ScNiSn3 (Cmmm)
functional: r2SCAN
total DOS at the Fermi energy calculated with SOC: 0.32 per eV per atom

Hf2Zn2In (Cmmm)
functional: r2SCAN
total DOS at the Fermi energy calculated with SOC: 0.38 per eV per atom

Pd1 Pt1 Sn2 Sr1 (I-4m2)
functional: r2SCAN
total DOS at the Fermi energy calculated with SOC: 0.49 per eV per atom

SrPtAuIn (R3m)
functional: r2SCAN
total DOS at the Fermi energy calculated with SOC: 0.44 per eV per atom

Sc1 Sn1 Zr1 (P4/nmm)
functional: r2SCAN
total DOS at the Fermi energy calculated with SOC: 0.52 per eV per atom

Al1 Au1 Cu1 Zr1 (P-6m2)
functional: r2SCAN
total DOS at the Fermi energy calculated with SOC: 0.51 per eV per atom

Br2 P1 Pu1 Tb1 (P3m1)
functional: r2SCAN+rVV10
total DOS at the Fermi energy calculated with SOC: 0.42 per eV per atom

Sn3 Sr1 (R-3m)
functional: r2SCAN
total DOS at the Fermi energy calculated with SOC: 0.41 per eV per atom